DFT results

| crystal | space group | case | method | remark | result |
|---|---|---|---|---|---|
| antifluorite Na2S | Fm-3m | N on S's site | r2SCAN with HSE06 band edges | - | number of unpaired electrons in the +2 charge state 1; number of unpaired electrons in the +1 charge state 2; number of unpaired electrons in the 0 charge state 1; number of unpaired electrons in the -1 charge state 0.00 |
| monoclinic MgTi₂O₂(PO₄)₂ | P2₁/c | F-on-O substitution, 4e (0.23, 0.16, 1.0) | r2SCAN with HSE06 band edges | further charges may be stable; Its formation energy is below zero at every Fermi level, so either the crystal takes up this defect in bulk, or a competing phase that would limit it isn't listed | number of unpaired electrons in the +1 charge state 0.00; number of unpaired electrons in the 0 charge state 1 |
| monoclinic C₂H₁₀N₂O₆P₂Zn₂ | P2₁/c | Cl-on-O substitution, 4e (0.43, 0.73, 0.2) | r2SCAN+rVV10 with HSE06 band edges | - | number of unpaired electrons in the +1 charge state 0.00; number of unpaired electrons in the 0 charge state 1; number of unpaired electrons in the -1 charge state 0.00 |
| monoclinic Pb₅O₄(SO₄) | P2₁/c | O self-interstitial | r2SCAN with HSE06 band edges | further charges may be stable | number of unpaired electrons in the +2 charge state 0.00; number of unpaired electrons in the 0 charge state 0.00; number of unpaired electrons in the -1 charge state 1; number of unpaired electrons in the -2 charge state 0.00 |
| cubic Y2O3 | Ia-3 | Mn on Y's site, site 8a at 0 0 0 | r2SCAN with HSE06 band edges | - | number of unpaired electrons in the +1 charge state 3; number of unpaired electrons in the 0 charge state 4; number of unpaired electrons in the -1 charge state 5 |
| monoclinic ordered In₀.₁₂₅Al₀.₈₇₅N | Cm | vacant N site, Wyck. 4b, frac. coords. 0.03 0.27 0.19 | r2SCAN with HSE06 band edges | further charges may be stable | number of unpaired electrons in the +3 charge state 0.00; number of unpaired electrons in the +2 charge state 1; number of unpaired electrons in the +1 charge state 0.00; number of unpaired electrons in the 0 charge state 1; number of unpaired electrons in the -1 charge state 0.00 |
| monoclinic Mg₂HfO₄ | C2/m | Nb-on-Hf substitution | r2SCAN with HSE06 band edges | - | number of unpaired electrons in the +1 charge state 0.00; number of unpaired electrons in the 0 charge state 1; number of unpaired electrons in the -1 charge state 2 |
| tetragonal CdBeTe₂ | I-42d | Te antisite on the Cd site | r2SCAN+rVV10 with HSE06 band edges | - | number of unpaired electrons in the +2 charge state 0.00; number of unpaired electrons in the +1 charge state 1; number of unpaired electrons in the 0 charge state 0.00; number of unpaired electrons in the -1 charge state 1; number of unpaired electrons in the -2 charge state 0.00 |
| orthorhombic SrCa(CO₃)₂ | Pmc2₁ | vacant Sr site | r2SCAN with HSE06 band edges | further charges may be stable | number of unpaired electrons in the 0 charge state 0.00; number of unpaired electrons in the -1 charge state 1; number of unpaired electrons in the -2 charge state 0.00 |
| monoclinic Mg₂HgSe₃ | Cc | vacant Hg site | r2SCAN+rVV10 with HSE06 band edges | - | number of unpaired electrons in the +2 charge state 0.00; number of unpaired electrons in the -1 charge state 1; number of unpaired electrons in the -2 charge state 0.00 |
| Sr2ScTaO6 | P21/c | N on O's site, site 4e at 0.32 0.23 0.03 | r2SCAN with HSE06 band edges | further charges may be stable | number of unpaired electrons in the +3 charge state 2; number of unpaired electrons in the +2 charge state 1; number of unpaired electrons in the 0 charge state 1; number of unpaired electrons in the -1 charge state 0.00 |
| CoSbS | Pbca | Sb vacancy | r2SCAN with HSE06 band edges | further charges may be stable | number of unpaired electrons in the +1 charge state 4; number of unpaired electrons in the -1 charge state 4 |